Computed values

crystal	space group	case	functional	mean in-plane tensile surface stress [N/m]
In2AlSb3 (100) surface	I-4m2	In2AlSb3 termination above In2AlSb3	r²SCAN+rVV10	0.5
Hf3NiSb7	Pnma	(100) surface, ending in Sb over Sb and Ni	r2SCAN meta-GGA	2.5
Y2Cr2Si2C (20-1) surface	C2/m	a half layer of C termination above Y	r2SCAN meta-GGA	0.1
CoNi5	P4/mmm	(100) surface, ending in half a plane of CoNi2 over 3 Ni	r2SCAN meta-GGA	2.1
CoIr3 (112) surface	I4/mmm	CoIr3 termination above CoIr3	r2SCAN meta-GGA	3.8
Sc4Pt3Zn (0001) surface	R-3m	a half layer of Zn termination above Sc	r2SCAN meta-GGA	2.3
Sc5Ge3S	P63/mcm	(10-10) surface, ending in Ge over Sc	r2SCAN meta-GGA	1.0
SmRuSi (001) surface	P4/nmm	Sm termination above Si	r2SCAN meta-GGA	0.9
BaCuBi (10-10) surface	P63/mmc	Cu (out of CuBi) termination above Bi (out of CuBi) and 2 Ba	r²SCAN+rVV10	-0.2
potassium cuprate(III)	Cmcm	(010) surface plane, K termination above 2 O	r2SCAN meta-GGA	0.3
Cr2TiTe6 (40-1) surface	C2/m	Te termination above Te, Cr, Te and Ti	r²SCAN+rVV10	0.4
Rb6HgSe4 (11-20) surface	P63mc	Rb termination above RbSe	r²SCAN+rVV10	0.1
Ir2Si (101) surface	Pnma	Ir termination above Si	r2SCAN meta-GGA	2.6
CuMnSbO6 (100) surface	P42nm	3 O termination above CuMnSb, pattern: 2 of 2 that end so	r²SCAN+U	2.6
Fe2AlB2	Cmmm	(001) surface, ending in half a plane of AlB2 over 2 Fe	r2SCAN meta-GGA	2.4
MgPd2Cu (111) surface	Fm-3m	a half layer of Mg termination above Pd	r2SCAN meta-GGA	1.6